DFT results

## Nb2PtAu (P4/mmm)
PBEsol results
unit cell volume (Z = 1): 65.38 Å³

## ZrTiSr₂O₆ (P4/mmm)
r2SCAN results
unit cell volume: 130.8 Å³
number of formula units Z: 1
volume per atom: 13.08 Å³

## Tl2PtAs4Se8 (P-1)
r2SCAN+rVV10 results
unit cell volume (Z = 1): 403.1 Å³

## WScSr₂S₃O₃ (Cm)
r2SCAN+D3(BJ)-ATM results
unit cell volume: 354.4 Å³
number of atoms in the cell: 20
volume per atom: 17.72 Å³

## InSbSiSe₅ (Pc)
r2SCAN+rVV10 results
unit cell volume (Z = 8): 1750 Å³

## Ca₃SiO₆ (C2/c)
r2SCAN+rVV10 results
unit cell volume (Z = 4): 516.4 Å³

## AlAcO₃ (Pm3̄m)
r2SCAN results
unit cell volume: 57.65 Å³
number of atoms in the cell: 5

## VPtAl (F-43m)
r2SCAN results
unit cell volume: 200.6 Å³
number of formula units Z: 4

## FePd2Pt (Pmmm)
PET-OMat-S (machine-learned potential) results
unit cell volume: 56.65 Å³
number of atoms in the cell: 4

## TaSi2C3 (P3m1)
HSE06 results
unit cell volume (Z = 1): 69.48 Å³

## rhombohedral double perovskite TaBiBa₂O₆
SevenNet-0 (machine-learned potential) results
unit cell volume (hexagonal axes, 30 atoms): 487.5 Å³

## Al₂CdBaSi (Imm2)
PET-MAD-S 1.6 (machine-learned potential) results
unit cell volume: 234.4 Å³
number of formula units Z: 2

## Al₆WNb (Cmmm)
r2SCAN results
unit cell volume: 244.5 Å³
number of atoms in the cell: 16

## Pb₃MgS₄ (C2/m)
PBEsol+U results
unit cell volume: 378.9 Å³
number of formula units Z: 2

## Ni₃PdTi₂HfAs₄ (Pm)
HSE06 results
unit cell volume: 169.6 Å³
number of formula units Z: 1

## Rh₄YMg (F4̄3m)
PET-OMAD-S (machine-learned potential) results
unit cell volume: 393.8 Å³
number of formula units Z: 4

## Zn₃Sr₂Ba₂Si₅ (P6̄m2)
r2SCAN results
unit cell volume: 300.0 Å³
number of formula units Z: 1

## In₃Cu₂Sc (P6/mmm)
PBEsol results
unit cell volume: 116.5 Å³
number of atoms in the cell: 6

## SnNiSc (Pnma)
r2SCAN results
unit cell volume (Z = 4): 215.9 Å³
volume per atom: 17.99 Å³

## AlNi₄Hf₂Mg (P3̄m1)
r2SCAN results
unit cell volume: 116.2 Å³
number of formula units Z: 1
volume per atom: 14.52 Å³

## InGaAs₂ (C2/m)
PET-OMAD-S (machine-learned potential) results
unit cell volume: 164.7 Å³
number of formula units Z: 2

## NiPdGeSi (Pmc2₁)
OFR2 results
unit cell volume: 111.4 Å³
number of atoms in the cell: 8

## CrFeMgO₄ (P4₁22)
r2SCANh results
unit cell volume (28 atoms): 285.6 Å³

## Ru₄VZr₅ (P4/mmm)
MACE-MPA-0 (machine-learned potential) results
remark: not the ground state
unit cell volume (Z = 1): 177.6 Å³